| formula | symmetry | case | method | frequency below which heat is carried (50%) [cm-1] | frequency below which heat is carried (90%) [cm-1] |
|---|---|---|---|---|---|
| fergusonite LuNbO4 | C2/c | at 600 K | DFT (r2SCAN) | 71 | 390 |